DFT results

When hexagonal TbPt₃Zn₂ (space group P6₃/mmc) is calculated with DFT-r2SCAN (remark: 4f moments left out), the total magnetic moment per formula unit is 0.00 μ_B.

We ran r2SCANh on Ca4Al6O12Te (space group I-43m) and found that its total magnetic moment is 0.00 μB/formula unit.

We ran HSEsol on Ge38Sb7NI8 (space group R3) and found that its total spin moment is 0.00 μB/formula unit.

We ran DFT-r2SCAN on tetragonal LiCN (lithium cyanide) (space group I4mm) and found that its magnetic moment is 0.00 μB/formula unit.

We ran DFT-r2SCAN on La5CoRh (space group P21/m) and found that its net magnetic moment is 0.32 μB per formula unit.

We ran r2SCANh on chalcopyrite MgSnAs₂ (space group I-42d) and found that its net magnetic moment is 0.00 μB per formula unit.

When KBa2HfTe5 (space group Cmcm) is calculated with r2SCAN+rVV10, the net moment is 0.00 μB/formula unit.

We ran DFT-r2SCAN on Gd2AgZn (space group P4/mmm) (remark: another spin order may be lower) and found that its net moment is 14.99 μB/formula unit.

When Ti2NbCN2 (space group P63mc) is calculated with DFT-PBEsol, the total magnetic moment per formula unit is 0.00 μ_B.

When LaNF (space group C2/m) is calculated with DFT-r2SCAN, the net moment is 0.00 μB/formula unit.

When hexagonal YCo₃Rh₂ (space group P6/mmm) is calculated with DFT-PBE, the total magnetic moment per formula unit is 6.07 μB.

We ran DFT-HSE06 on monoclinic RbCuTe₃ (space group C2/c) and found that its total magnetic moment is 0.00 μB/formula unit.